Calculated properties

crystal & space group & case & method & result \\
\hline
WCo3 & R-3m & - & DFT (r2SCAN) & heat of formation 0.1 eV/atom \\
SrScPuO6 & P-31c & - & r2SCAN+U & opposite-spin valence band edge below the VBM 0.08 eV; fully spin-polarised energy range at the bottom of the conduction band 0.21 eV \\
vacancy-ordered double perovskite Cs₂PtCl₆ & - & - & r2SCAN+rVV10 and r2SCAN & Fröhlich α (electrons) 3.14; electron-polaron binding energy Eb 46 meV; m*_pol (electron) 1.6 m₀; Fröhlich electron-phonon coupling parameter for holes 7.43; mean LO phonon frequency ωLO 14 meV \\
PdSe & P4₂/mmc & - & DFT (r2SCAN) & interband imaginary permittivity ε″ at 0.5 eV 2.1; interband imaginary permittivity ε″ at 0.75 eV 2.8; interband imaginary permittivity ε″ at 1 eV 5.2; interband imaginary permittivity ε″ at 1.25 eV 8.4; interband imaginary permittivity ε″ at 1.5 eV 14; interband imaginary permittivity ε″ at 2 eV 21 \\
Sr₂CaTi₃O₉ & Pm & - & DFT (r2SCAN) & average partial charge on strontium by Bader partitioning 1.62 e; average partial charge on calcium by Bader partitioning 1.63 e; average partial charge on titanium by Bader partitioning 2.33 e; average partial charge on oxygen by Bader partitioning -1.32 e \\
Sc4PAsBi2 & P2/m & - & MACE-MPA-0 (machine-learned potential) & Voigt–Reuss–Hill shear modulus 37.74 GPa; Young's modulus (Voigt–Reuss–Hill average) 97.24 GPa; Voigt-Reuss-Hill Poisson ratio ν_VRH 0.288; aggregate compressional wave velocity VP 4.476 km/s; polycrystalline transverse sound velocity 2.442 km/s; ΘD (elastic) 284.8 K \\
Pmc21 AlGaN2(100) [wurtzite (11-20)] on R-3 ZnSnF6(01-12) & - & - & r2SCAN+rVV10 & work of separation 2.29 J m⁻²; shortest nearest-neighbor distance across the interface 1.76 Å; interfacial dipole shift -2.72 eV \\
Ba4Ir2O9 & P321 & double counting: fixed, bands: pbesol, kelvin: 600 & PBEsol+DMFT at 600 K with a fixed double counting, paramagnetic & Eg (DMFT, paramagnetic) 0.0 eV; largest screened local moment along one axis from paramagnetic DMFT 1.13 μ_B; maximum instantaneous local moment along a single axis (DMFT) 1.744 μ_B \\